Computed values

GGA-PBEsol gives the LaY5Al4(110) surface (space group P4/mmm, #123) (7.5 Å film) (remark: doubtful: the cell's symmetry or starting geometry may have kept it from a lower structure) a density of states within about 0.2 eV of the Fermi energy of 1.192 states/eV per atom.